Task: estimate the DFT-r2SCAN result for AgGaTe2 in I-42d.
Answer: unit cell volume (Z = 4) 491.2 Å³